Computed values

HfPdSi in Pnma, electrons by r2SCAN + SOC (remark: The undoped crystal's own electrons and holes change the coefficient by 10 μV/K or more up to 10²⁰ per cm³ at 300 K, up to 10²⁰ at 600 K and up to 10²¹ at 900 K, and the second set's often at heavier doping and lower temperature too. Those values hang on the overlap, and on giving electrons and holes the same relaxation time. HSE06 gives these bands no gap) => thermoelectric power at 900 K and a carrier density of 1e+18 cm⁻³ -13 μV/K, thermoelectric power at 900 K and a carrier density of 1e+19 cm⁻³ -15 μV/K, thermoelectric power at 900 K and a carrier density of 1e+20 cm⁻³ -26 μV/K, thermoelectric power at 900 K and a carrier density of 1e+21 cm⁻³ -82 μV/K